{"compound": "amorphous (SiO2)0.81(Al2O3)0.107(P2O5)0.083", "method": "r2SCAN+rVV10", "remark": "a learned potential made the glass; this method failed its lab check; its conductivities tend to be low", "600 K thermal conductivity by the Allen-Feldman (AF) method [W/m-K]": 1.06}
{"compound": "amorphous (HfO2)0.767(SiO2)0.197(Al2O3)0.036", "method": "r2SCAN+rVV10", "remark": "a learned potential made the glass; this method failed its lab check; its conductivities tend to be low", "600 K thermal conductivity by the Allen-Feldman (AF) method [W/m-K]": 0.842}
{"compound": "amorphous (B2O3)0.266(ZnO)0.506(SiO2)0.228", "method": "r2SCAN+rVV10", "remark": "a learned potential made the glass; this method failed its lab check; its conductivities tend to be low", "100 K thermal conductivity by the Allen-Feldman (AF) method [W/m-K]": 0.373, "150 K thermal conductivity by the Allen-Feldman (AF) method [W/m-K]": 0.481, "200 K thermal conductivity by the Allen-Feldman (AF) method [W/m-K]": 0.553, "250 K thermal conductivity by the Allen-Feldman (AF) method [W/m-K]": 0.605, "400 K thermal conductivity by the Allen-Feldman (AF) method [W/m-K]": 0.700, "500 K thermal conductivity by the Allen-Feldman (AF) method [W/m-K]": 0.738}
{"compound": "amorphous (SiO2)0.8(B2O3)0.143(ZrO2)0.057", "method": "r2SCAN+rVV10", "remark": "a learned potential made the glass; this method failed its lab check; its conductivities tend to be low", "600 K thermal conductivity by the Allen-Feldman (AF) method [W/m-K]": 0.951}
{"compound": "amorphous (Al2O3)0.667(MgO)0.233(SrO)0.1", "method": "r2SCAN+rVV10", "remark": "a learned potential made the glass; this method failed its lab check; its conductivities tend to be low", "100 K thermal conductivity by the Allen-Feldman (AF) method [W/m-K]": 0.539, "150 K thermal conductivity by the Allen-Feldman (AF) method [W/m-K]": 0.843, "200 K thermal conductivity by the Allen-Feldman (AF) method [W/m-K]": 1.07, "250 K thermal conductivity by the Allen-Feldman (AF) method [W/m-K]": 1.24, "400 K thermal conductivity by the Allen-Feldman (AF) method [W/m-K]": 1.52, "500 K thermal conductivity by the Allen-Feldman (AF) method [W/m-K]": 1.61}
{"compound": "amorphous (SiO2)0.788(Na2O)0.182(B2O3)0.03", "method": "r2SCAN+rVV10", "remark": "a learned potential made the glass; this method failed its lab check; its conductivities tend to be low", "600 K thermal conductivity by the Allen-Feldman (AF) method [W/m-K]": 0.972}
{"compound": "amorphous Si0.94Sr0.06O0.48N0.974", "method": "r2SCAN+rVV10", "remark": "a learned potential made the glass; this method failed its lab check; its conductivities tend to be low", "100 K thermal conductivity by the Allen-Feldman (AF) method [W/m-K]": 0.421, "150 K thermal conductivity by the Allen-Feldman (AF) method [W/m-K]": 0.667, "200 K thermal conductivity by the Allen-Feldman (AF) method [W/m-K]": 0.854, "250 K thermal conductivity by the Allen-Feldman (AF) method [W/m-K]": 0.994, "400 K thermal conductivity by the Allen-Feldman (AF) method [W/m-K]": 1.25, "500 K thermal conductivity by the Allen-Feldman (AF) method [W/m-K]": 1.34}
{"compound": "amorphous Ga17Ge14Te12Se57 (at.%)", "method": "r2SCAN+rVV10", "remark": "a learned potential made the glass; this method failed its lab check; its conductivities tend to be low", "600 K thermal conductivity by the Allen-Feldman (AF) method [W/m-K]": 0.154}
{"compound": "amorphous (SnO2)0.734(Al2O3)0.146(In2O3)0.12", "method": "r2SCAN+rVV10", "remark": "a learned potential made the glass; this method failed its lab check; its conductivities tend to be low", "100 K thermal conductivity by the Allen-Feldman (AF) method [W/m-K]": 0.424, "150 K thermal conductivity by the Allen-Feldman (AF) method [W/m-K]": 0.581, "200 K thermal conductivity by the Allen-Feldman (AF) method [W/m-K]": 0.695, "250 K thermal conductivity by the Allen-Feldman (AF) method [W/m-K]": 0.777, "400 K thermal conductivity by the Allen-Feldman (AF) method [W/m-K]": 0.908, "500 K thermal conductivity by the Allen-Feldman (AF) method [W/m-K]": 0.948}
{"compound": "amorphous Ge25Si6Te41Se28 (at.%)", "method": "r2SCAN+rVV10", "remark": "a learned potential made the glass; this method failed its lab check; its conductivities tend to be low", "600 K thermal conductivity by the Allen-Feldman (AF) method [W/m-K]": 0.127}
{"compound": "amorphous In14Sn8Se78 (at.%)", "method": "r2SCAN+rVV10", "remark": "a learned potential made the glass; this method failed its lab check; its conductivities tend to be low", "100 K thermal conductivity by the Allen-Feldman (AF) method [W/m-K]": 0.139, "150 K thermal conductivity by the Allen-Feldman (AF) method [W/m-K]": 0.147, "200 K thermal conductivity by the Allen-Feldman (AF) method [W/m-K]": 0.150, "250 K thermal conductivity by the Allen-Feldman (AF) method [W/m-K]": 0.151, "400 K thermal conductivity by the Allen-Feldman (AF) method [W/m-K]": 0.153, "500 K thermal conductivity by the Allen-Feldman (AF) method [W/m-K]": 0.154}
{"compound": "amorphous Al56Zr39Ti5 oxide", "method": "r2SCAN+rVV10", "remark": "a learned potential made the glass; this method failed its lab check; its conductivities tend to be low", "100 K thermal conductivity by the Allen-Feldman (AF) method [W/m-K]": 0.481, "150 K thermal conductivity by the Allen-Feldman (AF) method [W/m-K]": 0.719, "200 K thermal conductivity by the Allen-Feldman (AF) method [W/m-K]": 0.900, "250 K thermal conductivity by the Allen-Feldman (AF) method [W/m-K]": 1.03, "400 K thermal conductivity by the Allen-Feldman (AF) method [W/m-K]": 1.25, "500 K thermal conductivity by the Allen-Feldman (AF) method [W/m-K]": 1.33}
{"compound": "amorphous Ge20Te74Se6", "method": "r2SCAN+rVV10", "remark": "a learned potential made the glass; this method failed its lab check; its conductivities tend to be low", "100 K thermal conductivity by the Allen-Feldman (AF) method [W/m-K]": 0.117, "150 K thermal conductivity by the Allen-Feldman (AF) method [W/m-K]": 0.120, "200 K thermal conductivity by the Allen-Feldman (AF) method [W/m-K]": 0.122, "250 K thermal conductivity by the Allen-Feldman (AF) method [W/m-K]": 0.123, "400 K thermal conductivity by the Allen-Feldman (AF) method [W/m-K]": 0.123, "500 K thermal conductivity by the Allen-Feldman (AF) method [W/m-K]": 0.123}
{"compound": "amorphous Si93Mg7 oxynitride with 40% N", "method": "r2SCAN+rVV10", "remark": "a learned potential made the glass; this method failed its lab check; its conductivities tend to be low", "100 K thermal conductivity by the Allen-Feldman (AF) method [W/m-K]": 0.447, "150 K thermal conductivity by the Allen-Feldman (AF) method [W/m-K]": 0.674, "200 K thermal conductivity by the Allen-Feldman (AF) method [W/m-K]": 0.839, "250 K thermal conductivity by the Allen-Feldman (AF) method [W/m-K]": 0.962, "400 K thermal conductivity by the Allen-Feldman (AF) method [W/m-K]": 1.18, "500 K thermal conductivity by the Allen-Feldman (AF) method [W/m-K]": 1.26}
{"compound": "amorphous (HfO2)0.454(TiO2)0.335(Al2O3)0.081(ZrO2)0.13", "method": "r2SCAN+rVV10", "remark": "a learned potential made the glass; this method failed its lab check; its conductivities tend to be low", "100 K thermal conductivity by the Allen-Feldman (AF) method [W/m-K]": 0.410, "150 K thermal conductivity by the Allen-Feldman (AF) method [W/m-K]": 0.599, "200 K thermal conductivity by the Allen-Feldman (AF) method [W/m-K]": 0.744, "250 K thermal conductivity by the Allen-Feldman (AF) method [W/m-K]": 0.852, "400 K thermal conductivity by the Allen-Feldman (AF) method [W/m-K]": 1.03, "500 K thermal conductivity by the Allen-Feldman (AF) method [W/m-K]": 1.09}
{"compound": "amorphous Hf57Zr23Ta15Si5 oxide", "method": "r2SCAN+rVV10", "remark": "a learned potential made the glass; this method failed its lab check; its conductivities tend to be low", "100 K thermal conductivity by the Allen-Feldman (AF) method [W/m-K]": 0.409, "150 K thermal conductivity by the Allen-Feldman (AF) method [W/m-K]": 0.571, "200 K thermal conductivity by the Allen-Feldman (AF) method [W/m-K]": 0.694, "250 K thermal conductivity by the Allen-Feldman (AF) method [W/m-K]": 0.784, "400 K thermal conductivity by the Allen-Feldman (AF) method [W/m-K]": 0.930, "500 K thermal conductivity by the Allen-Feldman (AF) method [W/m-K]": 0.976}